Simulation summary

r2SCAN meta-GGA predicts that Bi2YbO4Cl (No. 123) (remark: without LO-TO splitting) has a highest zone-center phonon frequency of 552 cm⁻¹.
PET-OMAD-S (machine-learned potential) gives TiPtAl2 (P4/mmm) (remark: without LO-TO splitting) a highest zone-center phonon frequency of 389 cm⁻¹.